Calculated properties

With DFT-LDA, we obtain for arsenic on the silicon site in hexagonal Zr5Sn3Si [P6_3/mcm] (substituted fraction x = 1/4) a N(E) within ~0.4 eV of EF of 0.578 states/eV per atom.
Calculations on orthorhombic BaSn2O5 [Pbam] with DFT (r2SCAN) yield a total magnetic moment per atom of 0.00 μ_B/atom.
Calculations on Mg6SSeTe4 [P3m1] (+3.38% shear strain between [0001] and [11-20]) with DFT (PBEsol) yield a mh* (harmonic average over directions) of 0.550 m0, an energy difference ΔE with respect to the unstrained lattice of 1.116 meV atom⁻¹ and a shear stress τ of 0.349 GPa.
With r2SCAN+SOC, we obtain for trigonal Cs2CaCdI6 [P-3m1] a spin splitting of the valence band of 0.00 meV, a VB spin-splitting coefficient α of 0.00 eV Å, a conduction-band spin splitting of 0.00 meV and a spin-splitting parameter α of the conduction band of 0.00 eV Å.
With r2SCAN+rVV10 with HSE06 band edges, we obtain for nitrogen on the tellurium site in monoclinic KAgHfTe2Se [P2_1/m] (atomic position 2e: 0.41, 0.25, 0.63) an acceptor level (0/-) above Ev of 0.03 eV and an acceptor level (0/-) below Ec of 0.59 eV.
With r2SCAN+rVV10, we obtain for monoclinic InSn3GeTe5 [Cm] a total magnetic moment per atom of 0.00 μ_B/atom.
With DFT (r2SCAN), we obtain for orthorhombic Ba3WN4 [Pmn2_1] an electron band mass of 0.96 m0.
Calculations on triclinic C8H16Ba2O14 [P-1] with r2SCAN+rVV10 yield a formation energy relative to the convex hull of 88 meV atom⁻¹, an E_coh per atom of 4.76 eV atom⁻¹ and a crystal density of 2.63 g/cm^3.